1. Rb2Se3 (Cmc21, No. 36): r2SCAN+rVV10 volumetric mass density 4.10 g/cm^3, energy relative to the most stable decomposition products -39 meV per atom, atomization energy per atom 2.92 eV per atom
2. Sb2TeSe2 (Cm, No. 8): rev-vdW-DF2 volumetric mass density 5.83 g/cm^3, energy relative to the most stable decomposition products 86 meV per atom, DOS at the Fermi level 0.04 per eV per atom